Q: What does r2SCAN meta-GGA give for a dilute Ni solute in hexagonal Mn3Sn (P63/mmc) (remark: it replaces Mn)?
A: The solution energy E_sol at solute saturation is 0.31 eV, the volume change is -5.2 Å³ per solute atom and the μ_solute is 0.6 Bohr magnetons.